DFT results

Task: estimate the r²SCAN result for Rh8Zn in I4/mmm.
Answer: total magnetic moment per atom 0.40 μ_B/atom

Task: estimate the r2SCAN+rVV10 result for ScKTeSe in No. 160 (T = 300 K).
Answer: lattice contribution to the thermal conductivity parallel to a 4.2 W m⁻¹ K⁻¹, lattice contribution to the b-axis thermal conductivity 4.2 W m⁻¹ K⁻¹ and lattice thermal conductivity along the c axis 2.5 W m⁻¹ K⁻¹

Task: estimate the HSE06, as a correction to r2SCAN+rVV10 result for a (0 1 0) slab of MgBaTe₂O₇ in No. 40.
Answer: surface IP_HSE06 6.05 eV and E_vac − E_CBM (HSE06, most stable face) 1.95 eV

Q: What does r²SCAN give for TaLi₂O₃ in No. 12?
A: The effective mass of electrons is 2.00 m_e.

Q: What does r²SCAN give for PdBa₂F₆ in No. 64?
A: The electron effective mass for density of states calculations is 22 m_e, the Nc at room temperature is 2.7e+21 per cm³, the splitting between the lowest and second-lowest conduction bands is 0.00 eV, the valence-band hole effective mass is 17 m_e, the valence band DOS mass is 25 m_e and the Nv at room temperature is 3.2e+21 per cm³.

Q: What does r²SCAN give for AgGe₂O₆As in No. 15?
A: The elastic constant C44 is 19.2 GPa, the elastic constant C55 is 37.4 GPa, the elastic constant C66 is 37.5 GPa, the elastic constant C15 is 26.3 GPa, the elastic constant C25 is 9.3 GPa and the elastic constant C35 is 22.7 GPa.

Task: estimate the PBEsol result for Ag12In3Sn in P4/mmm.
Answer: atomic volume 17.9 Å^3/atom

Q: What does HSE06 give for Si₂CN₄ in No. 41 (uniaxial strain ∥ [010]: -0.5%)?
A: The atomic volume is 13.2 Å^3/atom.

Task: estimate the r²SCAN result for Fe₄GdB in No. 191.
Answer: intensity reflection coefficient at 450 nm 52 %, intensity reflection coefficient at 550 nm 55 %, intensity reflection coefficient at 633 nm 57 % and intensity reflection coefficient at 650 nm 57 %

Task: estimate the r²SCAN result for SnMgAg₂S₄ in No. 82 (remark: without LO-TO splitting).
Answer: ω_max(Γ) 349 cm⁻¹

Task: estimate the r²SCAN result for YGaSn2 in P4/mmm.
Answer: unscreened Drude ħω_p 6.30 eV, lowest principal unscreened plasma frequency 5.20 eV, lowest plasmon energy ħω_pl 13.85 eV, plasmonic quality factor −ε1/ε2 at 633 nm 0.70, solar absorptance of an opaque sample 25 % and visible light transmittance of a 10 nm film 15 %

Task: estimate the PET-OMat-S (machine-learned potential) result for Ni₄CaO₈ in No. 166 (uniaxial strain ∥ [0001]: -1.5%).
Answer: minimum optical phonon frequency ω_min at the Γ point (imaginary modes negative) 126.8 cm⁻¹

Task: estimate the r²SCAN result for a (101̄1) slab of Ga₃ZnTi₅ in No. 193.
Answer: surface formation energy 1.91 J/m^2

Q: What does MACE-MPA-0 (machine-learned potential) give for RuCoFeCr in No. 25 (2/2 superlattice)?
A: The compression modulus is 188 GPa.

Q: What does r²SCAN give for a CaPb₃ contact to Ge(110)?
A: The interfacial energy per unit area (γ_int) is 0.34 J/m^2.

Q: What does r²SCAN give for CuNi₂Sc₂ in No. 71?
A: The real relative permittivity (n² − k²) at 633 nm is 0.52 and the absorptive part ε2 of the complex permittivity for 633 nm light is 21.

Task: estimate the r2SCAN+rVV10 result for PdLa₂Te in No. 63.
Answer: La 5d partial density of states at the Fermi level per eV per La atom 0.95, La 4f partial density of states at the Fermi level per eV per La atom 0.096, Pd 4d partial density of states at the Fermi level per eV per Pd atom 0.12, Te 5s partial density of states at the Fermi level per eV per Te atom 0.004 and Te 5p partial density of states at the Fermi level per eV per Te atom 0.064

Q: What does r2SCAN+rVV10 give for ThAuTlTe₃ in No. 63?
A: The Vzz(Tl) is -3.57 ×10²¹ V/m², the asymmetry parameter of the electric field gradient at Tl is 0.14, the Vzz(Th) is 9.06 ×10²¹ V/m², the asymmetry parameter of the electric field gradient at Th is 0.72, the Th quadrupolar coupling constant CQ (absolute value) is 682 MHz and the frequency of the uppermost Th NQR line is 189 MHz.

Q: What does r2SCAN+rVV10 give for Ti3Co2Cu in P-3m1?
A: The formation energy per atom is -0.29 eV per atom.

Task: estimate the r²SCAN result for Hf₅Sc₃P₈ in No. 166.
Answer: real relative permittivity (n² − k²) at 633 nm 3.0 and absorptive part ε2 of the complex permittivity for 633 nm light 7.3

Task: estimate the r2SCAN+rVV10 with HSE06 band edges result for Pd₃S(110)/PrScO₃(100) (remark: this method failed a lab check: a barrier's change between two metals on one substrate; 4f levels left out).
Answer: Schottky barrier height for electrons 3.33 eV and Schottky barrier height for holes 2.73 eV

Task: estimate the optB86b-vdW result for YCu in Pm-3m.
Answer: atomic volume 20.5 Å^3/atom

Task: estimate the r²SCAN result for langasite-type TaGa₃Ba₃Si₂O₁₄.
Answer: dE_g/dP 48.7 meV/GPa, theoretical band gap volume deformation potential -4.90 eV, theoretical volume deformation potential of the minimum direct band gap -4.92 eV and bulk modulus of elasticity 101 GPa

Task: estimate the r²SCAN result for Zr₂Sc₃Sb₃ in No. 193.
Answer: DOS at EF 0.52 per eV per atom